First-principles data

- HoVO₄ (space group I4₁/a): hybrid DFT (HSE06) (remark: other calculations of this phase find no net moment) total spin moment per formula unit 4.00 μB
- Ti₂Mn₂VNiAl₂ (space group P4̄m2): DFT (r2SCAN) (remark: another spin order may be lower) total spin moment per formula unit 7.15 μB
- ScBi₃Ru₂O₉ (space group C2/m): HISS (remark: another spin order may be lower) total spin moment per formula unit 2.00 μB
- CrW3Sb8 (space group P422): hybrid DFT (HSE06) (remark: not the ground state) total spin moment per formula unit 5.31 μB
- PaZr₂ (space group P6̄m2): r²SCAN+rVV10 total spin moment per formula unit 0.76 μB
- MgZrCl6 (space group P-31m): DFT-PBE total spin moment per formula unit 0.00 μB
- LiScCu2Sb2 (space group R3m): hybrid DFT (HSE06) total spin moment per formula unit 0.00 μB
- SrIn₂S₄ (space group Fddd): DFT (r2SCAN) total spin moment per formula unit 0.00 μB
- Rb₂PtAs₂ (space group Cmcm): hybrid DFT (HSE06) total spin moment per formula unit 0.00 μB
- Li₂ZnGeS₄ (space group Pc): DFT (r2SCAN) total spin moment per formula unit 0.00 μB
- Hf₂NbGe₂ (space group P4/mbm): DFT (r2SCAN) total spin moment per formula unit 0.00 μB
- CsLuMnSe₃ (space group Cmcm): r²SCAN+rVV10 total spin moment per formula unit 0.00 μB
- Sr₄GeBi (space group C2/c): DFT (r2SCAN) total spin moment per formula unit 0.31 μB
- V2MnCo (space group P4/mmm): DFT (r2SCAN) total spin moment per formula unit 1.93 μB
- Fe₂Co₅Ni₅ (space group Pmm2): DFT (r2SCAN) total spin moment per formula unit 18.37 μB
- BeSi2O5 (space group Ccc2): r²SCAN+rVV10 total spin moment per formula unit 0.00 μB
- CuSi₂P₃ (space group Cc): DFT (r2SCAN) total spin moment per formula unit 0.00 μB
- PON (space group P1): DFT (r2SCAN) total spin moment per formula unit 0.00 μB
- LiPt2Be (space group P4/mmm): DFT (r2SCAN) total spin moment per formula unit 0.00 μB
- Fe₂CoNi₂ (space group I4mm): DFT-PBEsol (remark: doubtful; another spin order may be lower) total spin moment per formula unit 7.57 μB
- Mn3Ni2 (space group P4/mmm): DFT (r2SCAN) (remark: doubtful: it relaxed to a cell whose proportions differ from the given one's by over 8%) total spin moment per formula unit 10.81 μB
- RbBiSe₂ (space group R3̄m): r²SCAN+rVV10 total spin moment per formula unit 0.00 μB
- Si₂OTeF₄ (space group Cmcm): r²SCAN+rVV10 total spin moment per formula unit 0.00 μB
- CaI₂ (space group Pnnm): r²SCAN+rVV10 total spin moment per formula unit 0.00 μB
- PbLa₂Te₄ (space group I4̄2d): optB86b-vdW total spin moment per formula unit 0.00 μB
- ScBi₂FeO₆ (space group R3): LDA+U (remark: not the ground state) total spin moment per formula unit 5.0 μB
- Ge₂P₂S₆ (space group P1̄): r²SCAN+rVV10 total spin moment per formula unit 0.00 μB
- BiGaO₃ (space group Pcca): r²SCAN+rVV10 total spin moment per formula unit 0.00 μB
- HfRhCo₄ (space group F4̄3m): DFT (LDA) total spin moment per formula unit 5.84 μB
- SrCaMnO₄ (space group I4mm): r²SCAN+U total spin moment per formula unit 0.00 μB
- Sr₂InCrO₅ (space group Ima2): DFT (r2SCAN) total spin moment per formula unit 0.00 μB
- MgPd₂Sn (space group Fm3̄m): DFT-PBE total spin moment per formula unit 0.00 μB